Simulation summary

Gd2O2Se [P-3m1] by DFT-HSE06 (remark: with a line 88% as strong at 104 cm⁻¹) → position of the strongest Raman peak (HSE06) 399 1/cm